Calculated properties

MgSi [Cmcm] by HSE -> density of states within about 0.2 eV of the Fermi level 0.311 states/eV per atom, mean Fermi velocity 7.993 10⁵ m/s
PdLaP [P-6m2] by HSE03+SOC -> density of states within about 0.2 eV of the Fermi level 0.249 states/eV per atom, mean Fermi velocity 3.492 10⁵ m/s
AgNiPd6 [P4/mmm] by GGA-PBEsol -> density of states within about 0.2 eV of the Fermi level 1.526 states/eV per atom, spin polarisation near the Fermi level -40.12 %, largest spin moment on one atom 0.761 μB, magnetocrystalline anisotropy (positive for an easy axis) -0.016 meV/atom, magnetocrystalline anisotropy per volume (positive for an easy axis) -0.178 MJ/m³, orbital moment of the most magnetic element 0.098 μB
Ta2N [P-31m], under biaxial strain of -0.75% in the (0001) plane by HSE -> density of states within about 0.2 eV of the Fermi level 0.261 states/eV per atom, energy relative to the unstrained cell 2.687 meV/atom, mean in-plane stress, positive in tension -4.097 GPa
NbSiP [P4/nmm] by BLYP -> density of states within about 0.2 eV of the Fermi level 0.268 states/eV per atom
NbHf2Se2Te4 [P3m1], +0.5% strain applied along the [11-20] axis by r2SCAN+D3(BJ)-ATM -> density of states within about 0.2 eV of the Fermi level 0.368 states/eV per atom, energy relative to the unstrained cell 0.157 meV/atom, uniaxial stress, positive in tension 0.404 GPa
Ga4InCu2 [C2/m], under biaxial strain of +3% in the (100) plane by DFT-LDA -> density of states within about 0.2 eV of the Fermi level 0.347 states/eV per atom
purple plague (Al2Au), -1.5% biaxial strain parallel to (111), zero out-of-plane strain by HSE -> density of states within about 0.2 eV of the Fermi level 0.261 states/eV per atom, mean Fermi velocity 12.37 10⁵ m/s, energy relative to the unstrained cell 6.682 meV/atom, mean in-plane stress, positive in tension -4.093 GPa
Ga2Co (100) [I4/mmm], 4.0 Å thick film by WC (remark: doubtful) -> density of states within about 0.2 eV of the Fermi level 0.730 states/eV per atom
RhRuCa2Ge2 [P-4m2] by HSE -> density of states within about 0.2 eV of the Fermi level 0.386 states/eV per atom
BaSb2O6 [P4/mmm], -2% biaxial strain in the (001) plane by vdW-DF-C09 -> density of states within about 0.2 eV of the Fermi level 0.318 states/eV per atom, energy relative to the unstrained cell 10.40 meV/atom, mean in-plane stress, positive in tension -5.661 GPa
CdRu2Y3 [P4/mmm], in the Y3Ru2In lattice by r²SCAN -> density of states within about 0.2 eV of the Fermi level 0.633 states/eV per atom, Drude plasma energy (mean over directions) 4.916 eV, Drude plasma energy (in the basal plane) 4.984 eV, Drude plasma energy (along c) 4.778 eV, resistivity times mean free path, ρλ (mean over directions) 12.24 10⁻¹⁶ Ω m², resistivity times mean free path, ρλ (in the basal plane) 11.67 10⁻¹⁶ Ω m²
CuIr2Y2 [Immm], in the Y2Ir2Ag lattice by N12 -> density of states within about 0.2 eV of the Fermi level 0.538 states/eV per atom
Ni2Cu [P-3m1], -1.5% biaxial strain in the (0001) plane by revTPSS -> density of states within about 0.2 eV of the Fermi level 1.171 states/eV per atom, mean Fermi velocity 2.839 10⁵ m/s, spin polarisation near the Fermi level -66.94 %, largest spin moment on one atom 0.479 μB, energy relative to the unstrained cell 8.381 meV/atom, mean in-plane stress, positive in tension -7.683 GPa
MnAl [Pm-3m] by r2SCAN-L -> density of states within about 0.2 eV of the Fermi level 0.997 states/eV per atom, mean Fermi velocity 2.699 10⁵ m/s, spin polarisation near the Fermi level -78.35 %, largest spin moment on one atom 1.992 μB [experiment: MnAl (τ, P4/mmm): ordered moment 1.94 μB (for Mn)]
Pd2PtZr [P4/mmm] by GGA-PBEsol -> density of states within about 0.2 eV of the Fermi level 0.246 states/eV per atom, mean Fermi velocity 3.159 10⁵ m/s, shear modulus (Hill average) 97.75 GPa, Young's modulus (Hill average) 254.6 GPa, elastic constant C11 312.8 GPa, elastic constant C12 177.5 GPa
CuY2Ca (110) [P4/mmm], 9.9 Å thick film by HSEsol+SOC -> density of states within about 0.2 eV of the Fermi level 0.693 states/eV per atom
Ir3MoTi4 [I4/mmm] by PBEsol+SOC -> density of states within about 0.2 eV of the Fermi level 0.545 states/eV per atom
SnNiLa2O6 [P4/mmm], P = 1.5 GPa by DFT-LDA -> density of states within about 0.2 eV of the Fermi level 0.149 states/eV per atom, spin polarisation near the Fermi level -0.13 %, largest spin moment on one atom 0.467 μB
RuNiF6 [P312], -3% strain applied along the [1-100] axis by GGA-PBEsol -> density of states within about 0.2 eV of the Fermi level 0.600 states/eV per atom, spin polarisation near the Fermi level -99.83 %, largest spin moment on one atom 1.690 μB, energy relative to the unstrained cell 2.822 meV/atom, uniaxial stress, positive in tension -2.493 GPa
YIr4Ga6 [I-42m], (001) surface, 13.8 Å film by r2SCAN+SOC -> density of states within about 0.2 eV of the Fermi level 0.556 states/eV per atom
RhScGe (010) [Pnma], 4.1 Å thick film by HSE -> density of states within about 0.2 eV of the Fermi level 0.566 states/eV per atom
Pb3Si2C3 [Fmm2] by GGA-PBEsol -> density of states within about 0.2 eV of the Fermi level 0.533 states/eV per atom
SrCa2Pd2 [P4/mbm] by GGA-PBEsol (remark: doubtful) -> density of states within about 0.2 eV of the Fermi level 0.322 states/eV per atom
Pd2MgAs [Fm-3m] by DFT-LDA -> density of states within about 0.2 eV of the Fermi level 0.378 states/eV per atom, mean Fermi velocity 5.851 10⁵ m/s, shear modulus (Hill average) 30.27 GPa, Young's modulus (Hill average) 84.71 GPa, elastic constant C11 157.9 GPa, elastic constant C12 130.8 GPa
GaNi3Te2, 2D sheet, bilayer, 180° twist, Te on top of Te by rVV10 -> density of states within about 0.2 eV of the Fermi level 0.696 states/eV per atom, binding energy of the two layers 0.392 J/m²